Q: What does r2SCAN+rVV10 give for orthorhombic CaTl2RbCl5 in Immm, No. 71?
A: The centre of gravity of the occupied Cl 3p states with respect to the top of the valence band is -1.61 eV.

Q: What does r2SCAN+rVV10 give for As2Se2S in P-1?
A: The centre of gravity of the occupied S 3p states with respect to the top of the valence band is -3.32 eV.